Computed values

1. R-3c Ga2O3 (0001) grown on F-43m GaSb (111)A: r2SCAN+rVV10 interface separation energy 0.832 J m⁻², minimum atom–atom distance between film and substrate 2.08 Å, interface dipole potential -0.375 eV
2. I4/mcm KInTe2 (110) grown on P-3m1 MgI2 (0001): r2SCAN+rVV10 interface separation energy 0.159 J m⁻², minimum atom–atom distance between film and substrate 3.71 Å, interface dipole potential -0.0497 eV